First-principles data

## rhombohedral ordered NaSn0.5Ge0.5I3 (R3)
LDA results
volume: 35.3 Å³/atom

## monoclinic ordered Y3PTe0.5Se1.5 (C2/m), (100) facet, outermost layer Se, subsurface P and, on the other side, outermost layer Y, subsurface TeSe
r²SCAN results
mean surface energy: 0.54 J/m²
mean tensile surface stress averaged over directions: 1.7 N/m

## Sr2HoNbO6 (P21/c)
r²SCAN results
quadrupole coupling size (Nb): 10.1 MHz
highest NQR line (Nb): 1.60 MHz

## tetragonal ZnAl2GeN4 (I-42m), H interstitial defect (H(i)), at the defect's most favorable μ limit
r²SCAN with HSE06 band edges results
formation energy with Fermi level at valence band top (charge +1): -0.48 eV
formation energy with Fermi level at valence band top (charge 0): 3.53 eV
formation energy with Fermi level at valence band top (charge -1): 5.79 eV

## hexagonal ScWC2 (P6_3/mmc)
G₀W₀@r²SCAN results
lifetime of electrons at 2 eV by G0W0: 10.8 fs
inelastic mean free path of electrons at 2 eV by G0W0: 3.9 nm
inelastic mean free path of electrons at 5 eV by G0W0: 1.0 nm
lifetime of holes at 2 eV by G0W0: 4.7 fs
inelastic mean free path of holes at 2 eV by G0W0: 1.4 nm

## tetragonal ordered CaTe0.2Se0.8 (I4/m)
r²SCAN+rVV10 results
vibrational free energy (50 K): 27 meV/atom
vibrational free energy (100 K): 23 meV/atom
vibrational free energy (200 K): 2 meV/atom
vibrational free energy (298 K): -30 meV/atom
vibrational free energy (600 K): -171 meV/atom
vibrational free energy (1000 K): -418 meV/atom

## rhombohedral BaSrAgGe (R3m)
r²SCAN results
volume: 39.3 Å³/atom

## TaTi2SiC4 (P3m1), -0.8% uniaxial strain along [0001]
HSEsol results
volume: 12.3 Å³/atom

## HfTi2Al2N5 (R-3m)
PET-OMat-S (machine-learned potential) results
shear modulus (Hill average): 151.2 GPa
Young's modulus (Hill average): 375.3 GPa
elastic constant C11: 429.7 GPa
elastic constant C12: 133.9 GPa
elastic constant C13: 139.1 GPa
elastic constant C33: 497.5 GPa

## ZnTe1−xSex (x = 0.756) (F-43m), randomly mixed alloy
r²SCAN+rVV10 results
mean nearest neighbour distances (Zn–Te): 2.60 Å
mean nearest neighbour distances (Zn–Se): 2.46 Å

## K2NaAsO4 (P21/m)
r²SCAN shifted to the HSE06 gap results
refractive index at 589 nm (along b): 1.59
refractive index at 589 nm (at 27° from a): 1.60
refractive index at 589 nm (at 24° from c): 1.61

## tetragonal ScCu2Si2 (I4/mmm)
r²SCAN results
permittivity at 633 nm (ε1): 1.4
permittivity at 633 nm (ε2): 22